TaNi15Zn4 (P4/mmm)
functional: DFT-r2SCAN
formation energy relative to the convex hull: 16 meV/atom
atomisation energy per atom: 4.35 eV/atom
electronic DOS g(E_F): 0.55 per eV per atom
unrenormalized Sommerfeld coefficient γ_0: 26.2 mJ/(mol K²)
ρ_calc: 9.80 g/cm³
formation energy per atom including spin-orbit coupling: -0.169 eV/atom

FeGe2IrY (I-4m2)
functional: DFT-r2SCAN
formation energy relative to the convex hull: 80 meV/atom
atomisation energy per atom: 5.35 eV/atom
electronic DOS g(E_F): 0.57 per eV per atom
unrenormalized Sommerfeld coefficient γ_0: 6.70 mJ/(mol K²)
ρ_calc: 9.35 g/cm³
formation energy per atom including spin-orbit coupling: -0.615 eV/atom